formula & symmetry & theory & formation energy from the elements [eV/atom] \\
\hline
BiMg$_{2}$N & R$\bar{3}$m & PET-MAD-S 1.6 (machine-learned potential) & -0.6 \\